When the Sc-Ti-Zn compound Sc$_2$TiZn in P4/mmm is calculated with PET-MAD-S 1.6 (machine-learned potential), the bulk modulus B$_0$ is 72 GPa.

We ran r²SCAN+rVV10 on the lead platinum oxide Pb$_2$PtO$_4$ in Pbam and found that its bulk modulus B$_0$ is 51 GPa.

We ran r²SCAN+rVV10 on Sr8Bi5Se in I-4 and found that its bulk modulus B$_0$ is 33 GPa.

We ran r2SCAN on Y2Ni2Au in Cmmm and found that its bulk modulus B$_0$ is 100 GPa.

When the Co-Pt-Ni compound CoPt$_2$Ni$_8$ in C2/m is calculated with SevenNet-0 (machine-learned potential), the bulk modulus B$_0$ is 279 GPa.

When the tantalum iridium oxide Ta$_2$IrO$_6$ in P$\bar{3}$m1 is calculated with SevenNet-l3i5 (machine-learned potential), the bulk modulus B$_0$ is 195 GPa.

When the scandium indium selenide Sc$_2$InSe in R3m is calculated with MACE-MPA-0 (machine-learned potential), the bulk modulus B$_0$ is 60 GPa.

When the scandium titanium aluminum nitride ScTi$_2$AlN in P4/mmm is calculated with r2SCAN, the bulk modulus B$_0$ is 150 GPa.